First-principles data

crystal & symmetry & functional & result \\
\hline
PbS & I4/mmm & r2SCAN+rVV10 & unit-cell volume 228.0 Å³; number of atoms in the cell 8; volume per atom 28.49 Å³ \\
C8H20NCl5 & P-42m & r2SCAN+D4 & cell volume V 358.4 Å³; number of formula units Z 1; volume per atom 10.54 Å³ \\